Calculated properties

Ti₄V₄C₃N [I4mm, #107] by r2SCAN => calculated electronic band gap 0.00 eV
Zr₄BiAs₂P [P-6m2, #187] by r2SCAN (remark: metallic, and in good metals electrons carry most of the heat) => Pugh's ratio B/G 1.77, longitudinal acoustic velocity 5.33 km s⁻¹, transverse speed of sound 3.02 km s⁻¹, average sound velocity 3.36 km s⁻¹, TD 361 K, glass limit of κ_lat 0.82 W/m·K
HfVO4 [C2/m] by r2SCAN+U => VB effective density of states at room temperature 3.7e+20 cm^-3, energy offset ΔE to the next same-spin valence band 0.03 eV, energy separation between the spin-up and spin-down valence-band maxima 1.92 eV
Sr₂MgN₆C₆O₆ [R-3, #148] by MACE-MPA-0 (machine-learned potential) => E_f -1.33 eV/atom
ZnIn2GeO6 [P-3m1] by rVV10 => lowest Γ-point phonon frequency excluding acoustic modes (imaginary reported as negative) 14.57 1/cm
Sr0.5Ca0.5SnO3/Ba0.5Pb0.5HfO3 on PrScO3(001) by a dielectric-dependent hybrid+SOC => valence band offset of Sr₀.₅Ca₀.₅SnO₃ with respect to Ba₀.₅Pb₀.₅HfO₃ -1.187 eV, calculated bandgap of Sr₀.₅Ca₀.₅SnO₃ 4.485 eV, calculated bandgap of Ba₀.₅Pb₀.₅HfO₃ 3.961 eV
Sr₂PdAgN [P4/mmm, #123] by r2SCAN (remark: metallic, and in good metals electrons carry most of the heat) => electronic heat conductivity λe at room temperature by the Wiedemann–Franz–Lorenz law 28 W/m·K, Pugh's ratio B/G 2.06, longitudinal acoustic velocity 4.15 km s⁻¹, transverse speed of sound 2.25 km s⁻¹, average sound velocity 2.51 km s⁻¹, TD 265 K, glass limit of κ_lat 0.60 W/m·K
Ar (100)/BaHI (001) junction by r2SCAN+rVV10 => work of separation per unit area 0.0839 J/m^2, shortest nearest-neighbour distance across the interface 4.03 Å, interface dipole Δ -0.187 eV
ScHfIrCo [F-43m], neutral He interstitial, 32-atom cell by PBEsol+DMFT => largest long-lived d-shell local moment in the paramagnetic state 0.692 Bohr magnetons, maximum instantaneous local moment of a d shell 1.528 Bohr magnetons
Mn5HgSe3Te3 [P3m1] by r2SCAN => net magnetization 2.08 μB per atom
K₃Bi₂PuSe₆ [C2/m, #12] by r2SCAN+rVV10 shifted to the HSE06 gap => refractive index extrapolated to infinite wavelength 2.49, high-frequency dielectric constant 6.22, real refractive index (589 nm) 2.65, static electronic birefringence 0.204, birefringence Δn at 589 nm 0.262, direct absorption edge (α = 1 μm⁻¹) 3.38 eV
Ba7SiO4(BO3)3Br [P63mc] by r2SCAN => EFG tensor eigenvalue Vzz for Br -4.66 ×10²¹ V/m², ηQ(Br) 0.00, Br quadrupolar coupling constant CQ (absolute value) 34.8 MHz, position of the highest-frequency peak in the bromine NQR spectrum 17.4 MHz
ZnGa₄ON₄ [P6₃mc, #186] by r2SCAN => calculated density 6.00 g/cc, decomposition energy (negative if stable) 5 meV atom⁻¹, cohesive energy per atom 4.30 eV/atom
CaRhCoP2 [I-4m2], +3% shear strain between [110] and [001] by PBEsol => net magnetization 0.11 μB per atom
La₃MnAl₃Sn₂ [P-62m, #189] by r2SCAN+SOC => MAE/V 0.14 MJ/m³
Sr₆SeTe₅(010) slab [C2/m, #12], 13.9 Å thick film by PBEsol => surface ionization energy 4.26 eV